First-principles data

Mo4WAl [C2/m]; SevenNet-l3i5 (machine-learned potential); conventional cell volume 189.7 Å³; number of formula units Z 2; volume per atom 15.81 Å³
gallium(III) phosphide (GaP); GFN1-xTB (tight binding); conventional cell volume (Z = 4) 180.2 Å³
KBeH3 [Pnma]; r2SCAN; conventional cell volume (20 atoms) 263.2 Å³
Be2MgZn2O5 [Cm]; CHGNet 0.3.0 (machine-learned potential); conventional cell volume 198.4 Å³; number of formula units Z 2
Mn3WO6 [R-3]; optB88-vdW+U (remark: not the ground state); conventional cell volume (hexagonal axes) 732.2 Å³; number of formula units Z 6
double perovskite Cs2AgAsCl6; LAK; conventional cell volume (Z = 4) 1168 Å³
MgZn2SSe2 [P3m1]; HSE06; conventional cell volume (6 atoms) 138.1 Å³; volume per atom 23.01 Å³
Ag3AuIn8 [P422]; r2SCAN; conventional cell volume (Z = 1) 268.2 Å³
Cr2SbO6 [P4_2/mnm]; PBE+U; conventional cell volume (Z = 2) 195.7 Å³
HfRuRh2B [P4/mmm]; MACE-MPA-0 (machine-learned potential); conventional cell volume 69.43 Å³; number of formula units Z 1
Ni2CoFe3O8 [Imm2]; r2SCAN+U; conventional cell volume (Z = 2) 289.8 Å³
Sr3PN [Cm]; optPBE-vdW; conventional cell volume 838.7 Å³; number of atoms in the cell 30
rocksalt rubidium chloride; LDA; conventional cell volume 259.5 Å³; number of formula units Z 4
NbVO5 [Cm]; PET-MAD-S 1.6 (machine-learned potential); conventional cell volume (Z = 2) 184.0 Å³
YNi2GeAs [Fmm2]; r2SCAN; conventional cell volume 316.7 Å³; number of atoms in the cell 20
Y3Pd4Si4 [Immm]; r2SCAN; conventional cell volume (Z = 2) 408.5 Å³
In8AsPS4 [Amm2]; MACE-MPA-0 (machine-learned potential); conventional cell volume (28 atoms) 738.4 Å³; volume per atom 26.37 Å³
MgBeSi [P6_3/mmc]; r2SCAN; conventional cell volume (Z = 2) 92.88 Å³
Ru3Ni2Cu [P4mm]; PBEsol; conventional cell volume (Z = 1) 73.07 Å³; volume per atom 12.18 Å³
Ca3Zn2CdS3Se3 [Cm]; HSE06; conventional cell volume (Z = 2) 636.2 Å³; volume per atom 26.51 Å³
LiBaF3 [Pm-3m]; r2SCAN; conventional cell volume (Z = 1) 63.10 Å³; volume per atom 12.62 Å³
Zr4RhCu [Cmmm]; PBEsol; conventional cell volume 224.6 Å³; number of atoms in the cell 12
Ta3Mo2 [R-3m]; r2SCAN; conventional cell volume (hexagonal axes) 253.9 Å³; number of atoms in the cell 15
Sc3GeN2 [P6_3/mmc]; r2SCAN; conventional cell volume (12 atoms) 167.8 Å³; volume per atom 13.98 Å³
Sc2GeTe [R-3m]; r2SCAN+rVV10; conventional cell volume (hexagonal axes, Z = 3) 277.4 Å³
KTlZn2As2 [P-3m1]; SevenNet-l3i5 (machine-learned potential); conventional cell volume 157.4 Å³; number of atoms in the cell 6; volume per atom 26.24 Å³
LiTaOsSi [F-43m]; r2SCAN; conventional cell volume 220.9 Å³; number of atoms in the cell 16
Pb2Ge3Si3 [Pm]; AM05; conventional cell volume 205.6 Å³; number of atoms in the cell 8
AmMg2H6 [P4/mmm]; r2SCAN; conventional cell volume 108.5 Å³; number of atoms in the cell 9; volume per atom 12.05 Å³
lanthanum aluminum oxide (LaAlO3) [I4/mcm]; PBEsol; conventional cell volume (20 atoms) 215.6 Å³
YPd2Si [Pnma]; r2SCAN; conventional cell volume (16 atoms) 280.3 Å³
Fe2PdS4 [Cmm2]; r2SCAN+rVV10; conventional cell volume (112 atoms) 2027 Å³; volume per atom 18.10 Å³